Crystal	Symmetry	Functional	Remark	Net magnetic moment [μB/formula unit]
CoMoRu4	P-6m2	HSE06	another spin order may be lower	2.33
N4W2Zr	P-31m	r2SCAN	-	0.00
SbF3	C2/c	HSE06+D3	-	0.00
As2Be2Ca	P-3m1	r2SCAN	-	0.00
CoHf2Rh	Fm-3m	r2SCAN	-	0.00
NbSe2Tl	P-6m2	r2SCAN	-	0.00
B4Mo3TiV2	Amm2	r2SCAN	-	0.00
CrO4Pb	I41/amd	PBE	-	0.00
NbTcRhGa	F-43m	r2SCAN	-	0.00
Cd2Ir3P	P4132	r2SCAN	-	0.00
Y3Co2In	P4/mmm	r2SCAN	-	1.24
FeOs3Ta12	I4/mmm	PBEsol	another spin order may be lower	0.60
Fe2GeO4	Fd-3m	rVV10	-	8.00
Ce3Rb3Te8Ti	R-3m	r2SCAN+rVV10	-	0.00
B2Fe5Ti2V	P4/mbm	r2SCAN	-	0.5
O6PdSr2Y	P21/c	r2SCAN	-	1.0
CdIn2Se2Te2	C2	r2SCAN	-	0.00
VNiAs	Pnma	r2SCAN	-	0.00
LiLu2NaO4	Pmma	r2SCAN	-	0.00
AlAu8Mn2	C2/m	r2SCAN	-	0.00
Ni3Sn-type InNi3	-	r2SCAN	-	0.00
OOsP2	P21/m	r2SCAN	-	0.00
Cl2Li3N3	C2/m	r2SCAN	-	0.00
As2S3Tm3	I4/mmm	r2SCAN	4f moments left out	0.00
FeCo7	Im-3m	r2SCAN	-	16.30
B2Ir3Zn2	P-4m2	r2SCAN	-	0.00
K2Pb2S3	I213	r2SCAN	-	0.00
MoTi5Zn4	P4/mmm	r2SCAN	-	0.00
CuMnRb2S4	Fddd	r2SCAN+rVV10	-	2.0
Cu15Al4Ge	P4/mmm	r2SCAN	-	0.00
B2Be2Ni	I4/mmm	r2SCAN	-	0.00
AlGeLa	I41md	PBE	-	0.00